Simulation summary

Compound  Symmetry  Method  Volume of the unit cell (6 atoms) [Å³]  Volume per atom [Å³]
Ir3ScB2  P-62m  GGA-PBE  78.12  13.02